{"formula": "rhombohedral K4HgSb2", "sg": "R-3m, No. 166", "xc": "r2SCAN+rVV10", "cell volume V (hexagonal axes) [Å³]": 911.0, "number of formula units Z": 3}
{"formula": "hexagonal CsSn3", "sg": "P6_3/mmc, No. 194", "xc": "r2SCAN meta-GGA", "unit cell volume [Å³]": 321.7, "number of formula units Z": 2}
{"formula": "MgZrPt2", "sg": "Cmcm", "xc": "HSE06 hybrid DFT", "unit cell volume (16 atoms) [Å³]": 284.2}
{"formula": "rhombohedral SrB2PtO6", "sg": "R-3, No. 148", "xc": "DFT-LDA", "unit cell volume (hexagonal axes) [Å³]": 330.4, "number of formula units Z": 3}
{"formula": "cubic Mn4Fe3RuNi4Ga4", "sg": "P-43m, No. 215", "xc": "r2SCAN meta-GGA", "conventional cell volume [Å³]": 191.2, "number of formula units Z": 1, "volume per atom [Å³]": 11.95}
{"formula": "orthorhombic NH4Cu(HSeO3)2Cl", "sg": "Pnma, No. 62", "xc": "r2SCAN meta-GGA", "unit cell volume [Å³]": 788.1, "number of atoms in the cell": 68}
{"formula": "monoclinic Lu2Zn2O5", "sg": "C2/m, No. 12", "xc": "r2SCAN meta-GGA", "unit cell volume (18 atoms) [Å³]": 235.1, "volume per atom [Å³]": 13.06}
{"formula": "monoclinic Ga3Al2As4Sb", "sg": "Cm, No. 8", "xc": "HSE06 hybrid DFT", "volume of the unit cell [Å³]": 481.9, "number of formula units Z": 2}
{"formula": "orthorhombic ZrTi5Ge3", "sg": "Amm2, No. 38", "xc": "SevenNet-l3i5 (machine-learned potential)", "unit-cell volume (Z = 2) [Å³]": 310.0}
{"formula": "tetragonal Y2Ti2Ge2C", "sg": "I4/mmm, No. 139", "xc": "r2SCAN meta-GGA", "conventional cell volume [Å³]": 261.5, "number of atoms in the cell": 14}
{"formula": "cubic CsCu3HfSe4", "sg": "P-43m, No. 215", "xc": "MACE-MPA-0 (machine-learned potential)", "cell volume (Z = 1) [Å³]": 264.6}
{"formula": "LiTl2Cl3", "sg": "Cmcm", "xc": "r2SCAN+rVV10", "conventional cell volume [Å³]": 621.6, "number of atoms in the cell": 24}
{"formula": "CuAu-ordered Ga2AsP", "xc": "GGA-PBE", "volume of the unit cell [Å³]": 88.94, "number of formula units Z": 1}
{"formula": "tetragonal ScHfSb", "sg": "P4/nmm, No. 129", "xc": "r2SCAN meta-GGA", "cell volume [Å³]": 137.0, "number of formula units Z": 2}
{"formula": "cubic Fe", "sg": "Fm-3m, No. 225", "xc": "MACE-MPA-0 (machine-learned potential)", "cell volume (4 atoms) [Å³]": 41.18}
{"formula": "hexagonal CoGa2Al6", "sg": "P-62m, No. 189", "xc": "SCAN", "volume of the conventional unit cell (Z = 1) [Å³]": 138.6}
{"formula": "cubic Ca3Cd8", "sg": "Im-3m, No. 229", "xc": "MACE-MPA-0 (machine-learned potential)", "cell volume V (Z = 4) [Å³]": 1159, "volume per atom [Å³]": 26.34}
{"formula": "hexagonal NaHgSb", "sg": "P6_3/mmc, No. 194", "xc": "GGA-PBE", "unit-cell volume [Å³]": 183.6, "number of formula units Z": 2, "volume per atom [Å³]": 30.60}
{"formula": "monoclinic ZrVTe4", "sg": "P2/m, No. 10", "xc": "r2SCAN+rVV10", "cell volume [Å³]": 169.1, "number of formula units Z": 1}
{"formula": "cubic Mn3V3Si2", "sg": "Pn-3m, No. 224", "xc": "GGA-PBEsol", "remark": "doubtful", "unit-cell volume [Å³]": 188.0, "number of atoms in the cell": 16}
{"formula": "orthorhombic Ba2ZnSe3", "sg": "Pnma, No. 62", "xc": "r2SCAN meta-GGA", "conventional cell volume (24 atoms) [Å³]": 721.9}
{"formula": "langasite-type Sr3Ga3Si2TaO14", "xc": "r2SCAN meta-GGA", "conventional cell volume [Å³]": 303.4, "number of atoms in the cell": 23}
{"formula": "beta-Li3N", "xc": "GGA-PBEsol", "cell volume (Z = 2) [Å³]": 67.42}
{"formula": "triclinic Ag2Zn2In2Se3S3", "sg": "P1, No. 1", "xc": "SevenNet-0+D3(BJ) (machine-learned potential)", "volume of the unit cell [Å³]": 290.2, "number of atoms in the cell": 12}
{"formula": "Sc6SiS4", "sg": "Cmcm", "xc": "r2SCAN+rVV10", "unit-cell volume [Å³]": 813.6, "number of formula units Z": 4}
{"formula": "monoclinic GeBrCl", "sg": "Pc, No. 7", "xc": "optB86b-vdW", "conventional cell volume [Å³]": 337.2, "number of atoms in the cell": 12, "volume per atom [Å³]": 28.10}
{"formula": "Ba2MnPd2", "sg": "P-3m1", "xc": "r2SCAN meta-GGA", "unit cell volume (Z = 1) [Å³]": 167.8}
{"formula": "tetragonal Ti2FeCoSb2", "sg": "P-4m2, No. 115", "xc": "r2SCAN meta-GGA", "unit cell volume [Å³]": 103.5, "number of atoms in the cell": 6}
{"formula": "CuAu-ordered InGaSb2", "xc": "revPBE", "unit cell volume [Å³]": 136.2, "number of atoms in the cell": 4}
{"formula": "Ta6Bi2P", "sg": "P-62m", "xc": "r2SCAN meta-GGA", "unit cell volume (Z = 1) [Å³]": 169.1}
{"formula": "monoclinic MnSeO3", "sg": "P2_1/c, No. 14", "xc": "r2SCAN+U", "conventional cell volume (40 atoms) [Å³]": 579.2, "volume per atom [Å³]": 14.48}
{"formula": "InTaO3", "sg": "C2/m", "xc": "HSE06 hybrid DFT", "unit-cell volume [Å³]": 700.4, "number of formula units Z": 8}